* Ca₂PtAl₄Ge₂ (space group I4/mmm): r²SCAN absorption of a small sphere in water (400 to 700 nm) 8.3 μm²/μm³, absorption of a small sphere in water (700 to 1350 nm) 4.1 μm²/μm³
* Rh3Ir2Zn (space group P4/mmm): r²SCAN absorption of a small sphere in water (400 to 700 nm) 8.2 μm²/μm³, absorption of a small sphere in water (700 to 1350 nm) 2.2 μm²/μm³
* Y₂ScRu₃ (space group Cmmm): r²SCAN absorption of a small sphere in water (400 to 700 nm) 18 μm²/μm³, absorption of a small sphere in water (700 to 1350 nm) 9.0 μm²/μm³
* CsCuZrTeS₂ (space group Cmcm): r²SCAN+rVV10 absorption of a small sphere in water (400 to 700 nm) 13 μm²/μm³, absorption of a small sphere in water (700 to 1350 nm) 1.1 μm²/μm³
* NbRh₄Zn₃ (space group P4/mmm): r²SCAN absorption of a small sphere in water (400 to 700 nm) 8.9 μm²/μm³, absorption of a small sphere in water (700 to 1350 nm) 4.1 μm²/μm³
* La₂Ni₂Al (space group Immm): r²SCAN absorption of a small sphere in water (400 to 700 nm) 15 μm²/μm³, absorption of a small sphere in water (700 to 1350 nm) 4.5 μm²/μm³
* Y₂RhAu (space group Amm2): r²SCAN absorption of a small sphere in water (400 to 700 nm) 18 μm²/μm³, absorption of a small sphere in water (700 to 1350 nm) 6.1 μm²/μm³
* SrIrPtGa₂ (space group P4/nmm): r²SCAN absorption of a small sphere in water (400 to 700 nm) 21 μm²/μm³, absorption of a small sphere in water (700 to 1350 nm) 5.6 μm²/μm³
* HfTaB₄ (space group Immm): r²SCAN absorption of a small sphere in water (400 to 700 nm) 20 μm²/μm³, absorption of a small sphere in water (700 to 1350 nm) 4.3 μm²/μm³
* Mg8Ag2In (space group Imm2): r²SCAN absorption of a small sphere in water (400 to 700 nm) 8.4 μm²/μm³, absorption of a small sphere in water (700 to 1350 nm) 2.5 μm²/μm³
* Y₃CuAu₂Cd₂In (space group Amm2): r²SCAN absorption of a small sphere in water (400 to 700 nm) 20 μm²/μm³, absorption of a small sphere in water (700 to 1350 nm) 5.6 μm²/μm³
* Sc2MgHf (space group P4/mmm): r²SCAN absorption of a small sphere in water (400 to 700 nm) 20 μm²/μm³, absorption of a small sphere in water (700 to 1350 nm) 5.9 μm²/μm³